{"formula": "BaPa2O6", "sg": "R-3m", "xc": "r²SCAN", "heat of formation [eV per atom]": -3.74}
{"formula": "In8Al4P10SbAs", "sg": "Cm", "xc": "PET-OMat-S+D3(BJ) (machine-learned potential)", "heat of formation [eV per atom]": -0.27}
{"formula": "half-Heusler TiNiSi", "xc": "LDA", "remark": "doubtful: it includes the strain energy of another functional's geometry", "heat of formation [eV per atom]": -0.85}
{"formula": "ZrNi2Pt", "sg": "I4/mmm", "xc": "r²SCAN", "heat of formation [eV per atom]": -0.63}
{"formula": "Mg3TeO6", "sg": "R-3", "xc": "PBE", "heat of formation [eV per atom]": -2.10}
{"formula": "NaFeO2", "sg": "I-42d", "xc": "PBE+U", "heat of formation [eV per atom]": -1.78, "measured": "Na2Fe2O4 (phase not stated): formation enthalpy = -1330.5 kJ/mol (298 K)"}
{"formula": "Sr2NiZrO6", "sg": "I4/m", "xc": "r²SCAN", "heat of formation [eV per atom]": -2.72}
{"formula": "MgSiF6", "sg": "Fm-3m", "xc": "PBE", "heat of formation [eV per atom]": -3.30}
{"formula": "VRuN", "sg": "P4/nmm", "xc": "PBEsol", "heat of formation [eV per atom]": -0.73}
{"formula": "LaPaN2Se", "sg": "P4mm", "xc": "r²SCAN+rVV10", "heat of formation [eV per atom]": -2.06}
{"formula": "LaYRu6B4", "sg": "P6/mmm", "xc": "r²SCAN+rVV10", "remark": "doubtful: it includes the strain energy of another functional's geometry", "heat of formation [eV per atom]": -0.46}
{"formula": "HfO2", "sg": "I4/mmm", "xc": "PBE", "heat of formation [eV per atom]": -2.48, "measured": "HfO2 (phase not stated): formation enthalpy = -273.6 kcal/mol (298.15 K, combustion calorimetry)"}
{"formula": "Th3Zr2BBi3", "sg": "P6_3/mcm", "xc": "r²SCAN+rVV10", "heat of formation [eV per atom]": -0.63}
{"formula": "lithium tetrafluoroaluminate", "sg": "C2/c", "xc": "r²SCAN", "heat of formation [eV per atom]": -3.64}
{"formula": "Rb2CuTaS4", "sg": "Fddd", "xc": "r²SCAN", "heat of formation [eV per atom]": -1.28}
{"formula": "MgZrGa2", "sg": "P4/mmm", "xc": "r²SCAN", "heat of formation [eV per atom]": -0.48}